Calculated properties

FePTe (P2_1/c), p-type carriers / r2SCAN+SOC (remark: The undoped crystal's own electrons and holes change the coefficient by 10 μV/K or more up to 10¹⁹ per cm³ at 900 K, and the second set's often at heavier doping and lower temperature too. Those values, of which some even have their sign reversed, hang on the gap, and on giving electrons and holes the same relaxation time. r2SCAN usually makes a gap too narrow) / thermoelectric power at 900 K and a carrier density of 1e+18 cm⁻³ -198 μV K⁻¹ / thermoelectric power at 900 K and a carrier density of 1e+19 cm⁻³ 437 μV K⁻¹ / thermoelectric power at 900 K and a carrier density of 1e+20 cm⁻³ 447 μV K⁻¹ / thermoelectric power at 900 K and a carrier density of 1e+21 cm⁻³ 253 μV K⁻¹
CN2Ti8 (C2/m) / r²SCAN / r2SCAN resistivity of a square wire of width 8 nm at room temperature, including any spin-orbit correction 110.8 uOhm cm / electron transport relaxation time τ_tr at room temperature (Drude model, r2SCAN, incl. any SOC correction) 18.7 fs / Ziman resistivity ρ_e-ph at T = 77 K (r²SCAN plus SOC correction, if any) 9.26 uOhm cm / Drude plasma frequency from r2SCAN, SOC-corrected where applicable 1.72 eV / r2SCAN phonon-limited temperature coefficient of resistivity α at room temperature with any correction for spin-orbit coupling 0.408 % per K / maximum-to-minimum directional resistivity ratio from r2SCAN with any spin-orbit coupling correction 1.49
Cs2SeTe2Ti (P-1) / r2SCAN+rVV10 / ⟨V_Bader⟩(Cs) 41.4 Å3 / ⟨V_Bader⟩(Ti) 12.1 Å3 / ⟨V_Bader⟩(Te) 58.9 Å3 / ⟨V_Bader⟩(Se) 43.0 Å3
S3SeSnSr2 (Ama2), p-type carriers / r2SCAN+SOC / thermoelectric power at 900 K and a carrier density of 1e+18 cm⁻³ 719 μV K⁻¹ / thermoelectric power at 900 K and a carrier density of 1e+19 cm⁻³ 520 μV K⁻¹ / thermoelectric power at 900 K and a carrier density of 1e+20 cm⁻³ 323 μV K⁻¹ / thermoelectric power at 900 K and a carrier density of 1e+21 cm⁻³ 132 μV K⁻¹
Cu3Nb2O8 (P-1) / r2SCANh / E_form -1.94 eV/atom
NbTa11 (Cmmm) / r²SCAN / Ta-5d N(E_F) per eV per Ta atom 1.06 / Nb-4d N(E_F) per eV per Nb atom 1.00
Co5IrNi3 (P31m) / r²SCAN / average volume per atom 11.2 A^3/atom
Bi2La8SSeTe4 (C2/m) / optB88-vdW (remark: doubtful: it includes the strain energy of another functional's geometry) / E_form -1.60 eV/atom
BaNiSr4 (C2/c) / r²SCAN / E_form 0.03 eV/atom
AuGeP (C2), at 600 K / r²SCAN / phonon thermal conductivity (κ_ph) 12 W m⁻¹ K⁻¹ / lattice thermal conductivity κ_l in the absence of isotopic disorder 12 W m⁻¹ K⁻¹ / polycrystalline lattice thermal conductivity (100 nm grain size) 5.8 W m⁻¹ K⁻¹ / lattice heat diffusivity 5.8 mm²/s / isochoric volumetric heat capacity 2.01 MJ/(m³ K) / heat-capacity-weighted anharmonic linewidth (% of frequency) 1.5
potassium tellurate(IV) (P-3), F incorporated on the O sublattice (FO), in the growth that favours it most / r2SCAN with HSE06 band edges / formation energy at the VBM for charge state +1 -1.52 eV / formation energy at the VBM for charge state 0 1.65 eV / formation energy at the VBM for charge state -1 4.57 eV
Cu2Se2SiTe2Zn (C2), electron carriers / r2SCAN+SOC (remark: The undoped crystal's own electrons and holes change the coefficient by 10 μV/K or more up to 10¹⁸ per cm³ at 900 K, and the second set's often at heavier doping and lower temperature too. Those values hang on the gap, and on giving electrons and holes the same relaxation time. r2SCAN usually makes a gap too narrow. HSE06 gives these bands a gap of 1.24 eV) / thermoelectric power at 900 K and a carrier density of 1e+18 cm⁻³ -364 μV K⁻¹ / thermoelectric power at 900 K and a carrier density of 1e+19 cm⁻³ -333 μV K⁻¹ / thermoelectric power at 900 K and a carrier density of 1e+20 cm⁻³ -173 μV K⁻¹